At the DFT (LDA) level, Ca3HgZn2Te6 in P3m1 shows a m_e* of 0.10 m_e.

At the DFT-r2SCAN level, LaCuAl4 in Cmcm shows a ρλ figure of merit along the worst transport axis of 24.9 ×10⁻¹⁶ Ω m².

According to DFT-HSE06, Al2VCl8 in C2/c has a computed direct band gap of 4.62 eV.

At the r2SCAN + spin-orbit coupling level, ScZr2Fe in Immm shows a MAE density of 0.24 MJ/m³ and a magnetocrystalline anisotropy (MCA) of 0.12 meV per magnetic atom.

At the DFT-HSE06 level, CsCuAl2Br8 in P-3 shows a computed energy band gap of 3.92 eV.

According to r2SCAN+rVV10, Pt(001) in contact with YOF(0001) (remark: this method failed a lab check: a work of adhesion's change between two substrates) has a work of separation (WoS) of 0.550 J/m^2, an interfacial work of adhesion (bounded above by 2γ of the metal) of 0.550 J/m^2 and a contact angle (CA) of 141 °.

At the r2SCAN+rVV10 level, Y(0001) in contact with TaN-terminated ε-TaN-type TaN(11−21) shows a vertical distance across the interface of 1.99 Å.

At the AM05 level, SnGeSi4 in P3m1 (remark: doubtful: the gap is so narrow that the bands may be crossed or inverted) shows a computed energy band gap of 0.14 eV.

According to DFT-PBEsol, MoAlB4 in P6/mmm (uniaxial [1-100] strain of -2.4%) has a mean transverse normal strain of 0.476 %.

At the DFT-r2SCAN level, Y4Ag2InGa in R-3m shows a shortest Y–Ga bond length of 3.05 Å, a shortest Y–Ag bond length of 3.10 Å and a shortest Y–In bond length of 3.20 Å.

At the DFT-r2SCAN level, SrMnSn in P4/nmm (T/K = 300) shows a third-order force as a percentage of the second-order force for classical thermal displacements of 20, a 100 × τ_4ph⁻¹/τ_total⁻¹ for heat-carrying modes of 8 and a coherences' conductivity κ_C as a percentage of total lattice thermal conductivity of 2.

According to r2SCAN+U shifted to the HSE06 gap, SrUO3 in Pnma has an index of refraction along a at a wavelength of 589 nm of 2.07, a refractive index n_b at 589 nm of 2.05 and a refractive index n_c at 589 nm of 2.08.

According to r2SCAN + spin-orbit coupling, Hg4Se3S in Pmn21 (remark: The undoped crystal's own electrons and holes change the coefficient by 10 μV/K or more up to 10¹⁹ per cm³ at 300 K, up to 10²⁰ at 600 K and up to 10²⁰ at 900 K, and the second set's often at heavier doping and lower temperature too. Those values, of which some even have their sign reversed, hang on the gap, and on giving electrons and holes the same relaxation time. r2SCAN usually makes a gap too narrow. HSE06 gives these bands a gap of 0.01 eV) has an intrinsic Seebeck coefficient at 300 K with DOS scattering of -100 μV K⁻¹, an intrinsic Seebeck coefficient at 600 K with DOS scattering of -76 μV K⁻¹ and an intrinsic Seebeck coefficient at 900 K with DOS scattering of -65 μV K⁻¹.

At the SevenNet-l3i5 (machine-learned potential) level, KLuTe2 in R-3m (remark: without LO-TO splitting) shows a highest phonon wavenumber at q = 0 (without LO–TO splitting) of 131 cm^-1.

According to r2SCAN+rVV10, ZrTeSe in P3m1 has a plasma frequency of 0.59 eV, an RMS Fermi velocity of 2.61 ×10⁵ m/s, a resistivity–mean free path product (ρλ) of 424 ×10⁻¹⁶ Ω m², a plasma frequency along the direction where it is lowest of 0.25 eV, an ω_p,max of 0.70 eV and a best-axis ρλ of 315 ×10⁻¹⁶ Ω m².

According to DFT-r2SCAN, a dilute Ca solute in Mo5Ge3 in I4/mcm (remark: it replaces Mo) has a solution energy at the solubility limit of 1.93 eV and a solute relaxation volume of 8.2 Å³ per solute atom.

At the DFT-HSE06 level, RaMn2O4 in P21/m shows a computed direct band gap of 3.18 eV and a computed electronic band gap E_g with SOC included of 3.16 eV.

According to DFT-HSE06, EuNb2V2O11 in R-3m has a computed energy band gap of 0.25 eV.

According to DFT-r2SCAN, La3IrAu in Cmcm has a R at λ = 450 nm of 32 %, a R at λ = 550 nm of 54 %, a R at λ = 633 nm of 62 % and a R at λ = 650 nm of 63 %.

According to r2SCAN+U, SrCaCoO4 in P-1 has a magnetization M of 0.00 μB/atom.

According to DFT-r2SCAN, Rh5Ge7 in I4mm has an elastic stiffness constant C11 of 239 GPa, an elastic stiffness constant C12 of 130 GPa, an elastic stiffness constant C13 of 114 GPa, an elastic stiffness constant C33 of 236 GPa, an elastic stiffness constant C44 of 51.9 GPa and an elastic stiffness constant C66 of 93.8 GPa.

According to DFT-PBEsol, FeRh4ZnIn2 in P4/mmm has a magnetization M of 0.55 μB/atom.

At the r2SCAN shifted to the HSE06 gap level, Ba3Eu2Si2N6 in C2/c shows a computed optical absorption onset relative to E_g of 0.07 eV, an optical absorption edge at 10 μm⁻¹ (direct transitions only) of 1.43 eV, an absorption coefficient at 589 nm from direct transitions of 15 per μm and an ideal solar cell efficiency for a 0.5 μm thick absorber with direct absorption only of 31.0 %.

At the DFT-r2SCAN level, Ta3Ni2Ga in Fd-3m shows a formation energy per atom of -0.25 eV per atom.